Task: estimate the r²SCAN+U result for monoclinic Co2Ca3O6 (C2/c).
Answer: D_calc 4.50 g cm⁻³

Q: What does HSE06+SOC give for CB electrons in orthorhombic CaTeO4 (Pbcn)?
A: The Seebeck coefficient at 600 K and a carrier concentration of 1e+18 cm⁻³ is -510 uV/K, the Seebeck coefficient at 600 K and a carrier concentration of 1e+19 cm⁻³ is -314 uV/K, the Seebeck coefficient at 600 K and a carrier concentration of 1e+20 cm⁻³ is -138 uV/K and the Seebeck coefficient at 600 K and a carrier concentration of 1e+21 cm⁻³ is -36 uV/K.

Q: What does r²SCAN+SOC give for hole carriers in monoclinic InSr2F7 (P21/c) (remark: The holes are so heavy that they may hop rather than move in bands, which the calculation assumes)?
A: The Seebeck coefficient at 600 K and a carrier concentration of 1e+18 cm⁻³ is 866 uV/K, the Seebeck coefficient at 600 K and a carrier concentration of 1e+19 cm⁻³ is 668 uV/K, the Seebeck coefficient at 600 K and a carrier concentration of 1e+20 cm⁻³ is 469 uV/K and the Seebeck coefficient at 600 K and a carrier concentration of 1e+21 cm⁻³ is 269 uV/K.

Q: What does r²SCAN give for tetragonal InZnYCa (P4mm)?
A: The reflectivity (450 nm) is 60 %, the reflectivity (550 nm) is 55 %, the reflectivity (633 nm) is 52 % and the reflectivity (650 nm) is 51 %.

Q: What does r²SCAN+U+rVV10 give for orthorhombic CrCsI3 (Pbcn)?
A: The bulk modulus B0 is 15 GPa.

Task: estimate the r²SCAN result for AgAu3Ga (P21/m).
Answer: mean Bader atomic volume of silver 15.8 Å³, mean Bader atomic volume of gold 19.6 Å³ and mean Bader atomic volume of gallium 12.7 Å³

Task: estimate the rev-vdW-DF2 result for AgCN (P6mm).
Answer: lowest optical-branch frequency at the BZ center (negative for an imaginary mode) 161.0 cm⁻¹

Q: What does Slack's formula on r²SCAN's elastic constants give for trigonal Mg2SnCN4 (P-3m1)?
A: The lattice thermal conductivity estimated with the Slack equation at 300 K is 2.6 W/m-K.

Task: estimate the Boltzmann equation in the hybrid HSE06 result for tetragonal SnIn2ZnP4 (P-42m) (temperature: 300).
Answer: HSE06-BTE ⟨κl⟩ at 300 K 44.21 W/m-K, lattice thermal conductivity along the least conductive direction at 300 K (BTE, HSE06) 44.05 W/m-K, lattice thermal conductivity anisotropy ratio κ_max/κ_min at 300 K (BTE, HSE06) 1.01, mean relative phonon linewidth at 300 K (HSE06) 0.4 % and ratio of coherences' conductivity κC to total lattice thermal conductivity at 300 K (Boltzmann equation, HSE06) 0.11 %

Q: What does HSE give for triclinic C14H17N3O3 (P-1)?
A: The calculated band gap Eg is 2.42 eV.

Task: estimate the r²SCAN result for ZrCr2 on Si(110).
Answer: interfacial energy per unit area (γ_int) -0.11 J m⁻²

Task: estimate the r²SCAN result for monoclinic RuTb2Ge2 (C2/m).
Answer: C44 54.9 GPa, C55 46.7 GPa, C66 70.1 GPa, C15 -9.0 GPa, C25 0.8 GPa and C35 11.5 GPa

Task: estimate the r²SCAN result for orthorhombic AlMnYS4 (Imma) (at T = 600 K).
Answer: lattice thermal conductivity 1.9 W/m-K, kL (no isotope scattering) 1.9 W/m-K, phonon thermal conductivity κph in grains of size 100 nm 1.4 W/m-K, lattice thermal diffusivity (D_lat) 1.0 mm²/s, CV 1.89 MJ/(m³ K) and heat-capacity-weighted mean anharmonic linewidth relative to frequency (%) 6.9

Task: estimate the HSE result for tetragonal VRb2F4 (I4/mmm) (ε_biax = -0.5% in the (001) plane).
Answer: calculated band gap Eg 3.22 eV

Q: What does r²SCAN with HSE06 band edges give for the Cl_O defect in triclinic La2Si2O7 (P1) (at (0.64, 0.04, 0.01) on Wyckoff site 1a, growth optimized to form this defect) (remark: further charges may be stable)?
A: The formation energy (charge +1, Fermi level at VBM) is -1.54 eV.

Task: estimate the r²SCAN+rVV10 result for F-43m AlAs(110) on P-4m2 AlInAs2(100) [zincblende (110)], fit 3.
Answer: work of separation (WoS) 1.06 J m⁻², min. cross-interface atomic distance 2.45 Å and potential step due to the interface dipole -0.01 eV

Q: What does r²SCAN+SOC give for monoclinic C4H14N2O6S2Zn (C2/c)?
A: The r2SCAN band gap with spin-orbit coupling is 5.19 eV.

Task: estimate the r²SCAN+rVV10 with HSE06 band edges result for tetragonal zirconia(001) grown on cubic SrN2O6(100).
Answer: valence band discontinuity ΔEv (positive if higher in ZrO2) 0.28 eV and conduction band discontinuity ΔEc (positive if higher in ZrO2) 0.19 eV

Q: What does GGA-PBEsol give for orthorhombic Cd3Mg2S5 (Imm2) (under biaxial strain of +2% in the (100) plane, other dimensions fixed)?
A: The lowest optical-branch frequency at the BZ center (negative for an imaginary mode) is 44.78 cm⁻¹, the mean clamped-ion dielectric constant is 5.316 and the directionally averaged long-wavelength refractive index is 2.306.

Task: estimate the r²SCAN+rVV10 shifted to the HSE06 gap result for monoclinic AcYTl2Se4 (P2/m).
Answer: long-wavelength refractive index 2.65, electronic contribution to the dielectric constant 7.04, n(589 nm) 2.90, birefringence in the long-wavelength limit 0.052, birefringence (λ = 589 nm) 0.078 and photon energy at which the direct absorption coefficient reaches 1 μm⁻¹ 2.74 eV

Task: estimate the r²SCAN result for Sr2Au8Bi (C2/m).
Answer: unscreened free-carrier plasma energy ħω_p 4.15 eV, minimum unscreened ħω_p over polarizations 3.71 eV, lowest plasmon frequency 9.47 eV, negative of the ratio of the real to the imaginary part of the permittivity at 633 nm 0.54, solar energy absorption of an opaque layer 35 % and visible transmittance T_vis at a film thickness of 10 nm 29 %

Task: estimate the GGA-PBEsol result for trigonal VW3C2Si2 (P3m1).
Answer: lowest optical-branch frequency at the BZ center (negative for an imaginary mode) 73.64 cm⁻¹

Task: estimate the r²SCAN+rVV10 result for rhombohedral molybdenum disulfide (0001) on rhombohedral NaScO2(0001).
Answer: work of interfacial separation 0.41 J m⁻², smallest cross-interface atomic separation 3.04 Å and interfacial dipole shift 2.47 eV

Q: What does GGA-PBEsol give for tetragonal GaScLi2S4 (I-4)?
A: The lowest optical-branch frequency at the BZ center (negative for an imaginary mode) is 102.9 cm⁻¹, the mean clamped-ion dielectric constant is 4.951, the directionally averaged long-wavelength refractive index is 2.225 and the Δn (ne − no) is 0.072.